Simulation summary

- Cu3Bi3Sn2 (P4mm): PET-OMAD-S (machine-learned potential) volume of the unit cell 174.0 Å³, number of formula units Z 1, volume per atom 21.75 Å³
- CsNaPo (P4/nmm): r2SCAN meta-GGA unit cell volume 259.8 Å³, number of atoms in the cell 6
- RhSi4O10 (P4/ncc): r2SCAN+D3(BJ) unit cell volume (Z = 4) 812.6 Å³
- Mg3Zn4Te7 (R3m): r2SCAN meta-GGA unit cell volume (hexagonal axes) 1291 Å³, number of atoms in the cell 42